We ran r2SCAN meta-GGA on Ni9InSn2 [P-6m2, #187] and found that its density of states within about 0.4 eV of the Fermi level is 1.042 states/eV per atom, its spin polarisation near the Fermi level is -52.88 % and its largest spin moment on one atom is 0.823 μB.
When SrV2PdS8 [P-3] is calculated with LDA+U (remark: doubtful), the static dielectric constant is 28.2.
When CsLaP4O12 [P21, #4] is calculated with r2SCAN meta-GGA (remark: signs depend on the cell's orientation), the Pockels coefficient (r52) is -0.10 pm/V and the Pockels coefficient (r61) is -0.09 pm/V.
We ran r2SCAN meta-GGA on ScAu4Si2 [Cmmm, #65] and found that its field gradient Vzz (Sc) is -0.95 ×10²¹ V/m², its field gradient's asymmetry (Sc) is 0.14, its quadrupole coupling size (Sc) is 5.03 MHz, its highest NQR line (Sc) is 1.08 MHz and its field gradient Vzz (Si) is -1.06 ×10²¹ V/m².
When the 151Eu Mössbauer parameters of Fr2RbEuCl6 [R-3m, #166] is calculated with r2SCAN+rVV10, the isomer shift against EuF3 (Eu) is 1.0 mm/s.
When brannerite-type magnesium metavanadate is calculated with GW (G₀W₀@r2SCAN), the calculated least direct gap is 5.14 eV, the quasiparticle weight at valence top is 0.73 and the quasiparticle weight at conduction bottom is 0.74.
We ran r2SCAN meta-GGA on Cu3Ti3S8 [R-3m, #166] and found that its shear modulus is 28.2 GPa, its Young's modulus is 76.9 GPa, its Poisson ratio is 0.37, its density is 3.97 g/cm³, its hydrostatic bulk modulus is 95.3 GPa and its universal anisotropy index is 1.9.
When Y2Rh5InSi2 [P4/mbm] is calculated with r2SCAN meta-GGA, the absorption of a small sphere in water (400 to 700 nm) is 19 μm²/μm³ and the absorption of a small sphere in water (700 to 1350 nm) is 4.8 μm²/μm³.
When a (1 0 0)-oriented NdCoSi3 surface [I4mm, #107] (top layer NdCoSi3, then NdCoSi3) is calculated with r2SCAN meta-GGA, the outer atoms move out from slab middle (Nd) is -0.08 Å and the outer atoms move out from slab middle (Co) is -0.13 Å.
When NbV2Mo2 [R-3m, #166] is calculated with r2SCAN meta-GGA, the states at the Fermi level is 0.76 per eV per atom.
When YTiNbO6 [P-31c, #163] is calculated with r2SCAN meta-GGA, the electron mass (in the ab plane) is 4.4 m_e and the electron mass (along c) is 5.8 m_e.
We ran r2SCAN with HSE06 band edges on an In-on-Sn substitution in orthorhombic dicalcium stannide (in the growth that favours it most) and found that its formation energy with Fermi level at valence band top (charge 0) is 0.20 eV and its formation energy with Fermi level at valence band top (charge -1) is 0.29 eV.